DFT results

| crystal | space group | theory | result |
|---|---|---|---|
| thortveitite-type In2Si2O7 | - | PBEsol | mean In–neighbor distance (6 nearest neighbors) 2.175 angstrom |
| Na3ScIn2S6 | C2/m | PBEsol | mean In–neighbor distance (6 nearest neighbors) 2.631 angstrom; mean Sc–neighbor distance (6 nearest neighbors) 2.601 angstrom |